First-principles data

* Sr3In [#225]: PET-OMAD-S (machine-learned potential) volume of the conventional unit cell (Z = 4) 609.3 Å³
* SiGeBi2Se6 [#157]: PET-OMat-S+D3(BJ) (machine-learned potential) unit cell volume 268.9 Å³, number of formula units Z 1